First-principles data

According to rev-vdW-DF2+SOC, CrSI [Pmmn, No. 59] has a calculated E_g of 0.19 eV.

At the r²SCAN with HSE06 band edges level, Cl replacing O in ZnSeO3 [Pnma, No. 62] (Wyckoff 8d, x = 0.19, y = 0.08, z = 0.37, optimal growth conditions for forming this defect) shows a defect formation energy E^f for a mid-gap Fermi level of 2.57 eV.

At the r²SCAN level, Mg2Pt3CuSi4 [P-4m2, No. 115] shows an ε_2^inter(0.5 eV) of 86, an ε_2^inter(0.75 eV) of 47, an ε_2^inter(1 eV) of 37, an ε_2^inter(1.25 eV) of 23, an ε_2^inter(1.5 eV) of 14 and an ε_2^inter(2 eV) of 9.4.

According to HSE06, CaSeBr [C2/m, No. 12] has a calculated minimum direct band gap of 2.07 eV and a calculated band gap with SOC of 1.77 eV.

According to N12, YScN2 [Pmmn] has a lowest ω_opt(Γ) (< 0 if imaginary) of 105.9 cm-1.

According to r²SCAN+rVV10, BiInSnBr6 [P-31c, No. 163] has a hull distance of 78 meV atom⁻¹, a cohesive energy of 2.72 eV/atom, a density ρ of 4.62 g/cm³ and a formation energy with SOC of -0.721 eV/atom.

At the r²SCAN level, Na3MoF6 [P21/c] (remark: the magnetic order is undecided) shows a total magnetic moment per atom of 0.30 μ_B/atom.

According to r²SCAN, AgAuIn [I4mm] (remark: metallic, and in good metals electrons carry most of the heat) has a B/G ratio of 6.24, a longitudinal sound velocity v_L of 3.00 km s⁻¹, a transverse speed of sound of 1.09 km s⁻¹, an average acoustic velocity of 1.24 km s⁻¹, a Θ_D of 138 K and a minimum lattice contribution to the thermal conductivity of 0.40 W/(m·K).

At the r²SCAN+rVV10 level, CrHfTe4 [P2/m, No. 10] shows a modulus of the Cr atomic spin moment with SO coupling of 3.05 μB and a net spin magnetisation including spin-orbit coupling of 2.79 μB per formula unit.

According to r²SCAN, V2CrPtN [P4/mmm, No. 123] has a real dielectric function ε_1(633 nm) of 0.27 and an imaginary part of the dielectric constant at a wavelength of 633 nm of 25.

At the r²SCAN+rVV10 level, monoclinic NdSe2(100) grown on orthorhombic BaTiO3(100) shows a work of separation (WoS) of 0.80 J/m², a shortest nearest-neighbor distance across the interface of 2.75 angstrom and an interface dipole (ID) of -0.78 eV.

According to HSE06, In2Te [P-3m1, No. 164] has a calculated E_g of 0.00 eV.